Formula  Space group  System  Functional  Remark  Result  observed
trigonal Mo2WTe2Se4  P3m1  -  HSE  -  calculated band gap 0.9 eV  -
orthorhombic La3Ge5  Fdd2  -  r²SCAN  -  states at the Fermi level per eV per atom of its element (La 5d) 0.72; states at the Fermi level per eV per atom of its element (La 4f) 0.091; states at the Fermi level per eV per atom of its element (Ge 4s) 0.035; states at the Fermi level per eV per atom of its element (Ge 4p) 0.24  -
amorphous Ti54Bi46 oxide  -  -  r²SCAN+rVV10  a learned potential made the glass; this method failed its lab check; its conductivities tend to be low  Allen-Feldman thermal conductivity (600 K) 0.869 W/(m K)  -
Fm-3m Pt(111) on R-3m RbNdO2(10-14), fit 3  -  -  r²SCAN+rVV10  -  shortest distance across 2.00 Å; interface dipole 2.54 eV  -
orthorhombic PdPt3Mn  Imm2  -  r²SCAN-L  not the ground state  net magnetic moment 0.9 μB/atom  -
trigonal Co2Ba2F11  P3_2  -  r²SCAN+U  -  net magnetic moment 0.1 μB/atom  -
tetragonal Zn3Zr4  I4/mmm  -  r²SCAN  -  interband ε2 (3 eV) 18; interband ε2 (5 eV) 8.4  -
MnPd5  P-62m  -  r²SCAN  not the ground state  elastic constant C13 119.8 GPa; elastic constant C33 264.9 GPa; elastic constant C44 45.16 GPa; largest spin moment on one atom 4.311 μB; Poisson's ratio (Hill average) 0.360; longitudinal speed of sound in a polycrystal 4.674 km/s  -
(01-12)-oriented rhombohedral WMg3O6 surface  R-3  MgO2 termination above Mg, from the bulk band edges  HSE  -  surface electron affinity 2.2 eV  -
cubic Nb2Cd2O7  Fd-3m  -  r²SCAN shifted to the HSE06 gap  -  refractive index at long wavelengths 2.28; electronic permittivity 5.21; refractive index at 589 nm 2.37; Abbe number 19; onset of direct absorption at 1 per μm 4.08 eV; calculated onset above band gap 0.52 eV  -
hexagonal Rh3Y2Ge  P6_3/mmc  -  r²SCAN  -  states at the Fermi level 0.67 per eV per atom  -
Pd7BiAs2  I4/mmm  -  r²SCAN  elastically unstable  density 10.8 g/cm³  -
cubic IrAgCs2F6  Fm-3m  -  r²SCAN  -  formation energy -2.2 eV/atom  -
amorphous W–Hf–Ni (51 at.% W, 39 at.% Hf and 10 at.% Ni)  -  -  r²SCAN  a learned potential made the glass; some cells are partly ordered; this method failed its lab check  total thermal conductivity (100 K) 1.97 W/(m K); total thermal conductivity (150 K) 2.76 W/(m K); total thermal conductivity (200 K) 3.53 W/(m K); total thermal conductivity (250 K) 4.29 W/(m K); total thermal conductivity (400 K) 6.59 W/(m K); total thermal conductivity (500 K) 8.15 W/(m K)  -
monoclinic ZnHg2Cd2Se3S2  Cm  -  HSE  -  shortest distance from Hg to its first shell of neighbours 2.565 Å; longest distance from Hg to its first shell of neighbours 2.670 Å  -
perovskite KNiF3  Pm-3m  -  r²SCAN+U  -  highest phonon frequency 542 cm-1; highest longitudinal phonon frequency at gamma 525 cm-1; mean phonon frequency 236 cm-1; Debye temperature of the mean phonon frequency 453 K; widest phonon gap 29 cm-1; zero point energy 43.9 meV/atom  Debye temperature = 478 K (cubic perovskite, 298 K, from elastic constants, from Hill-average sound velocities, ultrasonic pulse)
monoclinic UCaBa2O6  C2/m  Nb substituting for U  r²SCAN with HSE06 band edges  -  emission width at 300 K (electron capture at charge 0) 0.61 eV  -
monoclinic Se2Br  C2/m  -  r²SCAN+rVV10  -  electron mass (along b) 0.16 m_e; electron mass (along [10−1]) 0.72 m_e; electron mass (at 23° from the normal to the ab plane) 1.6 m_e  -
triclinic CuYb2Ge4O12  P-1  -  r²SCAN  -  sizes of spin moments (with spin-orbit coupling, Yb) 0.87 μB; sizes of spin moments (with spin-orbit coupling, Cu) 0.70 μB; net spin moment (with spin-orbit coupling) 0.83 μB per formula unit  -
orthorhombic MnSe2O5  Pbcn  -  r²SCAN+U  -  vibrational free energy (50 K) 63 meV/atom; vibrational free energy (100 K) 61 meV/atom; vibrational free energy (200 K) 48 meV/atom; vibrational free energy (298 K) 28 meV/atom; vibrational free energy (600 K) -69 meV/atom; vibrational free energy (1000 K) -255 meV/atom  -
rhombohedral VLa2CaO6  R-3  -  r²SCAN+U  -  energy above hull 47 meV/atom; density 5.81 g/cm³  -
LaNi2Ga2  I4/mmm  -  MACE-MPA-0 (machine-learned potential)  -  volume 18 Å³/atom  -
tetragonal Bi2LaSb  P4/mmm  -  r²SCAN+rVV10  -  nearest neighbours (Bi–Bi) 3.39 Å; nearest neighbours (La–Sb) 3.39 Å  -
hexagonal Na2K4PAs  P-6m2  -  GGA-PBEsol  -  elastic constant C13 8.75 GPa; elastic constant C33 29.90 GPa; elastic constant C44 10.09 GPa; Poisson's ratio (Hill average) 0.239; longitudinal speed of sound in a polycrystal 3.972 km/s; transverse speed of sound in a polycrystal 2.326 km/s  -